DFT results

Formula; Symmetry; Method; Remark; Result
YRhSb; F-43m, cubic; GGA-PBEsol; -; volume of the conventional unit cell (Z = 4) 269.7 Å³
ScRh3O6; Pc, monoclinic; r²SCAN; -; unit-cell volume (Z = 2) 217.0 Å³
CdSnO3; R3c, rhombohedral; DFT-LDA; -; "unit cell volume (hexagonal axes) 368.6 Å³; number of atoms in the cell 30; volume per atom 12.29 Å³"
CsTlTcFCl5; Imm2, orthorhombic; SevenNet-l3i5 (machine-learned potential); -; volume of the unit cell (Z = 2) 551.6 Å³
ZrCoNi2P; I4/mmm, tetragonal; r2SCAN+rVV10; -; "unit-cell volume (20 atoms) 260.2 Å³; volume per atom 13.01 Å³"
K35F39; I4/mmm, tetragonal; r2SCAN+rVV10; -; "unit cell volume 2705 Å³; number of formula units Z 2; volume per atom 18.28 Å³"
LaIn2S4; Cmmm; r²SCAN; -; volume of the conventional unit cell (Z = 2) 344.9 Å³
Mg3Hf2; R-3m, rhombohedral; GGA-PBEsol; -; volume of the conventional unit cell (hexagonal axes, 15 atoms) 333.0 Å³
RuIr5; C2/m; r²SCAN; -; conventional cell volume (12 atoms) 168.9 Å³
gamma-GaSe; R3m, rhombohedral; DFT-LDA; -; "cell volume V (hexagonal axes) 284.1 Å³; number of formula units Z 6"
MgLa4Ga; P4/mmm, tetragonal; PET-MAD-S 1.6 (machine-learned potential); -; "volume of the unit cell 185.6 Å³; number of formula units Z 1; volume per atom 30.93 Å³"
NiCu4Al2; Cm, monoclinic; EAM (force field); -; "conventional cell volume 185.7 Å³; number of atoms in the cell 14; volume per atom 13.26 Å³"
TaNb2N3; Cm; MACE-MPA-0 (machine-learned potential); -; "conventional cell volume 131.1 Å³; number of atoms in the cell 12; volume per atom 10.92 Å³"
Ag4PaSb3O12; R3m, rhombohedral; r²SCAN; -; "unit cell volume (hexagonal axes) 874.2 Å³; number of atoms in the cell 60"
GaAlSb2; P3m1, trigonal; MACE-MPA-0 (machine-learned potential); -; "volume of the conventional unit cell (4 atoms) 119.4 Å³; volume per atom 29.86 Å³"
Ni2V4O9; Cc, monoclinic; r2SCAN+U+rVV10; -; "volume of the conventional unit cell 587.4 Å³; number of formula units Z 4"
Li4Sr3P4; Immm, orthorhombic; r2SCAN+rVV10; -; "unit cell volume 434.3 Å³; number of atoms in the cell 22"
tetragonal HfO2; -; GGA-PBE; -; "conventional cell volume 68.02 Å³; number of atoms in the cell 6; volume per atom 11.34 Å³"
HgGaSe2; R-3m, rhombohedral; r²SCAN; -; conventional cell volume (hexagonal axes, Z = 3) 262.7 Å³
MnGe2; C2/m, monoclinic; r²SCAN; doubtful; "volume of the unit cell (12 atoms) 174.2 Å³; volume per atom 14.52 Å³"
Cu2SnSSe2; Cmc21, orthorhombic; r²SCAN; -; "volume of the conventional unit cell (24 atoms) 531.9 Å³; volume per atom 22.16 Å³"
Hf2TiC3; P-3m1, trigonal; PET-OMAD-S (machine-learned potential); -; "cell volume V (Z = 1) 68.87 Å³; volume per atom 11.48 Å³"
TlS; R-3m, rhombohedral; r²SCAN; -; "unit cell volume (hexagonal axes, Z = 6) 303.6 Å³; volume per atom 25.30 Å³"
BiCoO3; R3c, rhombohedral; GGA-PBEsol; -; "unit-cell volume (hexagonal axes) 325.6 Å³; number of formula units Z 6"
CaCdMo2O8; I-4, tetragonal; r²SCAN; -; unit cell volume (24 atoms) 305.9 Å³
Bi2CdTe3; P-3m1, trigonal; r²SCAN; -; "unit cell volume 195.1 Å³; number of formula units Z 1; volume per atom 32.52 Å³"
MnTe; F-43m, cubic; rev-vdW-DF2; -; "cell volume 249.4 Å³; number of atoms in the cell 8; volume per atom 31.17 Å³"
HfZrFe; C2/m, monoclinic; r²SCAN; -; conventional cell volume (Z = 4) 225.1 Å³
SrMgInAl2; Imm2, orthorhombic; SevenNet-l3i5 (machine-learned potential); -; "volume of the unit cell 250.7 Å³; number of atoms in the cell 10"
Ca2SiS4; Fd-3m; r²SCAN; -; "conventional cell volume 1258 Å³; number of atoms in the cell 56"
HgZn4As3; P4/mmm, tetragonal; PET-OMAD-S (machine-learned potential); -; cell volume (8 atoms) 157.2 Å³
Li2Cu3Zn; R-3m, rhombohedral; r²SCAN; -; unit cell volume (hexagonal axes, 18 atoms) 247.9 Å³